Crystal & Space group & Method & Energy above hull [meV/atom] & Density [g/cm³] & Formation energy with spin-orbit coupling [eV/atom] \\
\hline
CdFeI₄ & I-4 & r2SCAN+U+rVV10 & 39 & 4.78 & -0.516 \\